{"compound": "tetragonal RuIn3", "space_group": "P4_2/mnm, tetragonal", "method": "rMS-RPBEl", "remark": "doubtful: the cell isn't fully relaxed", "unit-cell volume (16 atoms) [Å³]": 360.3}
{"compound": "rhombohedral Sn4S6SeTe", "space_group": "R3m, rhombohedral", "method": "PBEsol", "unit-cell volume (hexagonal axes) [Å³]": 890.7, "number of formula units Z": 3}